Calculated properties

formula & symmetry & system & theory & remark & formation energy per atom [eV per atom] \\
\hline
ordered WSe0.75Te1.25 & Cm & - & PET-OMAD-S (machine-learned potential) & doubtful: it includes the strain energy of another functional's geometry & -0.23 \\
Ti2SnO6 & P-31m & - & r2SCAN meta-GGA & - & -2.81 \\
Rh3CoNi12 & P4/mmm & - & r2SCAN meta-GGA & - & 0.01 \\
FrRb2Ag3P2 & R-3m & - & r²SCAN+rVV10 & - & -0.40 \\
PdAg3 & P63/mmc & - & HSE06 hybrid DFT & doubtful: it includes the strain energy of another functional's geometry & -0.10 \\
Ca5Sn2P6 & Pbam & - & r2SCAN meta-GGA & - & -1.02 \\
Tl2Zn3RuF12 & R-3m & - & r2SCAN meta-GGA & - & -2.28 \\
MgSc2GeO6 & R3 & - & r²SCAN+D3(BJ)-ATM & doubtful: it includes the strain energy of another functional's geometry & -3.09 \\
SnZrTi2O8 & P422 & - & LAK & - & -3.04 \\
Bi2PN & P-62m & - & r²SCAN+rVV10 & - & 0.17 \\
Cs3As7 & F-43m & - & HSE06 hybrid DFT & - & -0.29 \\
ordered W0.4Mo0.6S2 & Cm & - & r²SCAN+D3(BJ) & - & -1.04 \\
Cd0.886Mg0.114Se & P63mc & random alloy & r²SCAN+rVV10 & - & -0.81 \\
NiWN2 & P63/mmc & - & r2SCAN meta-GGA & - & -0.26 \\
ordered MgS0.5Se0.25Te0.25 & Cm & - & AM05 & doubtful: it includes the strain energy of another functional's geometry & -1.13 \\
BaRh3In2 & P6/mmm & - & r2SCAN meta-GGA & - & -0.43 \\